Simulation summary

TlMo₂O₂Cl₇ in Pmmn, no. 59
functional: r²SCAN+U+rVV10
electron m* (∥ b): 6.3 mₑ

Sr₄Ti₃IrO₁₂ in P4/m, no. 83
functional: r²SCAN
m_e* in the ab plane: 2.9 mₑ

Ca4SbS2 in Cmcm
functional: r²SCAN+rVV10
effective mass of electrons along the crystallographic a axis: 0.23 mₑ
electron m* (∥ b): 0.47 mₑ
m_e*[001]: 1.2 mₑ

BaY₂F₈ (BYF) in P4/mmm, no. 123
functional: r²SCAN
m_e* in the ab plane: 0.80 mₑ
m_e*[001]: 0.84 mₑ

RbLiPbO2 in C2/m
functional: r²SCAN+rVV10
electron m* (∥ b): 0.83 mₑ
effective mass m_n* for electrons 9° away from the c axis: 0.84 mₑ
electron mass in a direction 9° away from the perpendicular to the b–c plane: 2.7 mₑ

OsBr5Cl in P-1
functional: r²SCAN+rVV10
effective mass m_n* for electrons 9° away from the c axis: 1.1 mₑ
electron effective mass m* along a direction tilted 9° from the reciprocal axis b*: 7.8 mₑ

LiNbO3 in R3m
functional: r²SCAN
m_e* in the ab plane: 1.2 mₑ
m_e*[001]: 1.1 mₑ

NaZnScCl₆ in P3̄1c, no. 163
functional: r²SCAN+rVV10
m_e* in the ab plane: 4.2 mₑ
m_e*[001]: 21 mₑ

Ba₃In₂P₄ in Pnnm, no. 58
functional: r²SCAN+rVV10
m_e*[001]: 0.18 mₑ
effective mass of electrons along the crystallographic a axis: 0.29 mₑ
electron m* (∥ b): 0.59 mₑ

RbClF4 in C2/c
functional: r²SCAN
m_e* at 3° from a: 4.0 mₑ
electron m* (∥ b): 22 mₑ
effective electron mass at 3° to the ab-plane normal: 48 mₑ

K₂AgF₅ in C2/c, no. 15
functional: r²SCAN
m_e*[001]: 0.28 mₑ

WMoTe3Se in P3m1
functional: r²SCAN+rVV10
m_e* in the ab plane: 0.45 mₑ

CsYMnI₆ in P312, no. 149
functional: r²SCAN+U+rVV10
m_e* in the ab plane: 1.2 mₑ
m_e*[001]: 6.2 mₑ

MnIn(BF₄)₂ in P3̄m1, no. 164
functional: r²SCAN+U
m_e* in the ab plane: 3.7 mₑ
m_e*[001]: 0.87 mₑ

K₆AuCl₅ in C2/m, no. 12
functional: r²SCAN+rVV10
effective electron mass at 20° to the ab-plane normal: 1.1 mₑ
m_e* at 20° from a: 1.6 mₑ
electron m* (∥ b): 1.8 mₑ

Na3RhCl6 in P-31c
functional: r²SCAN
m_e* in the ab plane: 8.4 mₑ
m_e*[001]: 2.7 mₑ

Mg₂NCl (magnesium nitride chloride) in R3̄m, no. 166
functional: r²SCAN
m_e* in the ab plane: 0.31 mₑ
m_e*[001]: 0.22 mₑ

Mg₂ZnMnO₄ in I4̄2m, no. 121
functional: r²SCAN+U
m_e* in the ab plane: 0.33 mₑ
m_e*[001]: 0.34 mₑ

C₁₃H₁₆N₂O₉ in P2₁, no. 4
functional: r²SCAN+rVV10
electron m* (∥ b): 47 mₑ

Sr₂TbInS₅ in Cmc2₁, no. 36
functional: r²SCAN
effective mass of electrons along the crystallographic a axis: 0.25 mₑ
m_e*[001]: 0.41 mₑ
electron m* (∥ b): 1.2 mₑ

AgCoInF₆ in P3̄1c, no. 163
functional: r²SCAN+U
m_e* in the ab plane: 0.50 mₑ
m_e*[001]: 0.56 mₑ

LiInPaCl6 in P-31c
functional: r²SCAN+rVV10
m_e* in the ab plane: 29 mₑ

K₂MnP₂S₆ in P2₁/c, no. 14
functional: r²SCAN+rVV10
electron mass 13° off the [101̄] direction: 5.0 mₑ
electron m* (∥ b): 6.2 mₑ
electron mass 8° off the [101] direction: 17 mₑ

ZnGeAsP in I2₁2₁2₁, no. 24
functional: r²SCAN
effective mass of electrons along the crystallographic a axis: 0.24 mₑ
electron m* (∥ b): 0.25 mₑ
m_e*[001]: 0.25 mₑ